Computed values

* WReB4 (Pmma), wavelength: 633, thickness: 10: r2SCAN meta-GGA least plasma energy over polarisations 3.23 eV, ratio of the second-greatest to the greatest of the three principal plasma energies 0.56, reflectance at 633 nm 47 %, plasmonic quality −ε1/ε2 at 633 nm 0.00, lightness L* 74, redness a* 1